Computed values

crystal, symmetry, method, result
Sc5O6, No. 12, r2SCAN meta-GGA, average Bader charge of Sc 1.79 e; average Bader charge of O -1.50 e
Cu3BaTe3, No. 176, r²SCAN+rVV10, average Bader charge of Ba 1.32 e; average Bader charge of Cu 0.15 e; average Bader charge of Te -0.59 e
SnV2O6, C2/m, r2SCAN meta-GGA, average Bader charge of Sn 2.55 e; average Bader charge of V 2.20 e; average Bader charge of O -1.16 e
CaPt2Si2, I4/mmm, r2SCAN meta-GGA, average Bader charge of Ca 1.45 e; average Bader charge of Pt -1.94 e; average Bader charge of Si 1.21 e
CuPdTiZr, No. 99, r2SCAN meta-GGA, average Bader charge of Zr 0.64 e; average Bader charge of Ti 0.99 e; average Bader charge of Pd -1.07 e; average Bader charge of Cu -0.56 e
C17H11NO4, P-1, r²SCAN+rVV10, average Bader charge of C 0.30 e; average Bader charge of H 0.09 e; average Bader charge of O -1.19 e; average Bader charge of N -1.27 e
WNb11, No. 71, r2SCAN meta-GGA, average Bader charge of Nb 0.09 e; average Bader charge of W -1.04 e
In2BaSe2S2, No. 66, r²SCAN+rVV10, average Bader charge of Ba 1.52 e; average Bader charge of In 1.23 e; average Bader charge of Se -0.94 e; average Bader charge of S -1.05 e
TlRhLa, No. 189, r2SCAN meta-GGA, average Bader charge of La 1.43 e; average Bader charge of Rh -1.10 e; average Bader charge of Tl -0.33 e
KSeBr3, No. 11, r²SCAN+rVV10, average Bader charge of K 0.85 e; average Bader charge of Se 0.35 e; average Bader charge of Br -0.40 e
Sb3O4F, No. 9, r2SCAN meta-GGA, average Bader charge of Sb 1.99 e; average Bader charge of O -1.30 e; average Bader charge of F -0.80 e
C10H18Al2N2O12, C2, r²SCAN+rVV10, average Bader charge of N -1.16 e; average Bader charge of H 0.28 e; average Bader charge of Al 2.59 e; average Bader charge of C 0.85 e; average Bader charge of O -1.36 e
CaAlSiN3, P21, r2SCAN meta-GGA, average Bader charge of Ca 1.50 e; average Bader charge of Al 2.49 e; average Bader charge of Si 3.16 e; average Bader charge of N -2.39 e
MnCaRb2F6, No. 225, r²SCAN+U, average Bader charge of Rb 0.90 e; average Bader charge of Ca 1.66 e; average Bader charge of Mn 1.64 e; average Bader charge of F -0.85 e
Sn3Sc2Y3, No. 193, r2SCAN meta-GGA, average Bader charge of Sc 1.39 e; average Bader charge of Sn -2.20 e
ULi5S5, No. 12, r2SCAN meta-GGA, average Bader charge of Li 0.90 e; average Bader charge of U 2.18 e; average Bader charge of S -1.34 e
CuRb2BrCl3, No. 41, r²SCAN+U+rVV10, average Bader charge of Rb 0.86 e; average Bader charge of Cu 0.97 e; average Bader charge of Br -0.66 e; average Bader charge of Cl -0.68 e
Y5Sb2Te2, No. 64, r²SCAN+rVV10, average Bader charge of Y 1.46 e; average Bader charge of Sb -1.94 e; average Bader charge of Te -1.71 e
PdK3HS2O6Cl2, No. 36, r2SCAN meta-GGA, average Bader charge of K 0.89 e; average Bader charge of Pd 0.43 e; average Bader charge of H 0.66 e; average Bader charge of S 2.94 e; average Bader charge of Cl -0.66 e; average Bader charge of O -1.38 e
Al5Mn6Ti, No. 71, r2SCAN meta-GGA, average Bader charge of Ti 1.06 e; average Bader charge of Mn -0.53 e; average Bader charge of Al 0.43 e
AgRh2La5, No. 140, r2SCAN meta-GGA, average Bader charge of La 1.05 e; average Bader charge of Rh -1.80 e; average Bader charge of Ag -1.63 e
Au2KFr, No. 38, r2SCAN meta-GGA, average Bader charge of Fr 0.72 e; average Bader charge of K 0.80 e; average Bader charge of Au -0.76 e
AuAgCa2, No. 26, r2SCAN meta-GGA, average Bader charge of Ca 1.37 e; average Bader charge of Ag -1.17 e; average Bader charge of Au -1.57 e
ordered Cs0.75K0.25Cl, No. 65, r²SCAN+rVV10, average Bader charge of Cs 0.85 e; average Bader charge of K 0.87 e; average Bader charge of Cl -0.85 e